Computed values

## Li4CoH6 (#128)
r2SCAN results
crystallographic density Dx: 1.69 g/cc

## Sc6SeS5 (#12)
r2SCAN results
crystallographic density Dx: 3.88 g/cc
decomposition energy ΔEd (compound minus competing phases): 31 meV/atom
cohesive energy of the solid: 5.51 eV per atom
DOS at the Fermi level: 0.47 per eV per atom